First-principles data

Task: estimate the DFT-HSE06 result for L12 Cu3Pd (Pm-3m) (at p = 1.5 GPa).
Answer: DOS within ~0.2 eV of EF 0.279 states/eV per atom and mean magnitude of the group velocity on the Fermi surface 9.264 10⁵ m/s

Task: estimate the DFT-r2SCAN result for Al2Ir2NiCrV2 (P-4m2).
Answer: magnitude of CQ(Cr) 1.10 MHz, highest Cr NQR frequency 0.548 MHz, principal component of the electric field gradient at the nickel site -3.86 ×10²¹ V/m², electric field gradient asymmetry η at the nickel nucleus 0.00, magnitude of CQ(Ni) 15.1 MHz and highest Ni NQR frequency 7.57 MHz

Task: estimate the r²SCAN+rVV10 result for monolayer PbI2 on VS2.
Answer: unrelaxed separation energy per unit area 0.211 J/m^2, height of the monolayer above the substrate surface 3.49 Å, WF of the contact 5.64 eV and vacuum level (VL) shift due to the added sheet -0.185 eV

Q: What does DFT-r2SCAN give for In11PtLa3 (P4/mmm)?
A: The electron occupation of the 5s subshell per indium atom is 1.1, the DOS-weighted average of E − EF over occupied In 5s states is -5.36 eV, the electron occupation of the 5p subshell per indium atom is 1.8 and the DOS-weighted average of E − EF over occupied In 5p states is -2.83 eV.

Task: estimate the r²SCAN+rVV10 result for amorphous Zr50Hf27La23 oxide (remark: a learned potential made the glass).
Answer: mean Z*_Hf 5.00 e, mean Z*_La 4.29 e, mean Z*_O -2.59 e and mean Z*_Zr 5.08 e

Q: What does DFT-PBEsol give for ordered Mg0.125Cd0.875O (P3m1) (remark: doubtful: the gap is so narrow that the bands may be crossed or inverted)?
A: The calculated band gap Eg is 0.06 eV.

Q: What does r²SCAN+rVV10 shifted to the HSE06 gap give for Ga2Mg2Se4S (P-3m1)?
A: The no(589 nm) is 2.57 and the refractive index nc at 589 nm is 2.74.

Q: What does DFT-PBEsol give for SnInO2 (R-3m)?
A: The shear modulus μ is 43 GPa and the Young's modulus is 116 GPa.

Task: estimate the r²SCAN+rVV10 and r²SCAN result for In4ZnP4S (R3m) (remark: signs depend on the cell's orientation).
Answer: piezo constant e15 -0.01 C/m², piezo constant e22 0.02 C/m², piezo constant e31 0.02 C/m² and piezo constant e33 0.09 C/m²

Q: What does DFT-r2SCAN give for Au3Zn2In2 (C2/m)?
A: The mean Bader basin volume V_Bader of Au is 22.4 Å³, the mean Bader basin volume V_Bader of Zn is 13.0 Å³ and the mean Bader basin volume V_Bader of In is 20.4 Å³.

Q: What does DFT-r2SCAN give for Nb4RuS8 (P6_3/mmc)?
A: The electron occupation of the 4d subshell per ruthenium atom is 7.0, the DOS-weighted average of E − EF over occupied Ru 4d states is -2.69 eV, the electron occupation of the 4d subshell per niobium atom is 4.1, the electron occupation of the 3p subshell per sulfur atom is 4.4 and the DOS-weighted average of E − EF over occupied S 3p states is -3.96 eV.

Q: What does BLYP give for TiHfCN (I4_1md) (remark: doubtful: it includes the strain energy of another functional's geometry)?
A: The E_f is -1.50 eV atom⁻¹.

Q: What does r²SCAN with the coupling to phonons give for Pr2NI (P6_3/mmc)?
A: The γ (r2SCAN) is 3.12 mJ/(mol K²).

Task: estimate the DFT-r2SCAN result for In6Ba2Ge3 (P-62m).
Answer: ρλ along the worst axis 27.7 ×10⁻¹⁶ Ω m²

Task: estimate the DFT-r2SCAN result for CsAs4F13 (I-4) (remark: signs depend on the cell's orientation).
Answer: second-order non-linear optical coefficient d31 0.58 pm/V and second-order non-linear optical coefficient d14 0.32 pm/V

Task: estimate the DFT-r2SCAN result for Ga4In3Mg2 (P-1).
Answer: DOS(EF) 0.36 per eV per atom